Calculated properties

DFT (r2SCAN) gives Sc5MgZr4 [P4/mmm] a log moment slope with log volume of 6.73 and a hydrostatic bulk modulus of 64.1 GPa.

r2SCAN+U predicts that PbCrO3 (lead chromium oxide) [#221] has a log moment slope with log volume of 0.76.

DFT (r2SCAN) gives RhV2Se4 (rhodium vanadium selenide) [#12] a log moment slope with log volume of 1.16 and a hydrostatic bulk modulus of 79.1 GPa.

DFT (r2SCAN) predicts that Ba2DyCu4O8 (barium dysprosium copper oxide) [#65] (remark: 4f moments left out) has a log moment slope with log volume of 0.19 and a hydrostatic bulk modulus of 112 GPa.

DFT (r2SCAN) predicts that Sr2NiPd4Sb3 (strontium nickel palladium antimonide) [#115] has a log moment slope with log volume of 1.10 and a hydrostatic bulk modulus of 85.5 GPa.

DFT (r2SCAN) gives Li(O2)4 [#166] a log moment slope with log volume of 0.18 and a hydrostatic bulk modulus of 19.0 GPa.

r2SCAN+rVV10 gives InTa4Te4Se4 [#216] a log moment slope with log volume of 0.78 and a hydrostatic bulk modulus of 62.9 GPa.

DFT (r2SCAN) gives V5MoAl2 [I4/mmm] a log moment slope with log volume of 3.01 and a hydrostatic bulk modulus of 154 GPa.